First-principles data

crystal  space group  system  theory  remark  least vertical distance from the electrons' band to the next, near its edge, in HSE06, up to 5 eV [eV]
LaAgO₂  R3̄m  -  DFT-HSE06  -  2.09
NdBi₂O₄Cl  P4/mmm  carriers: electrons  DFT-HSE06  without spin-orbit coupling  2.31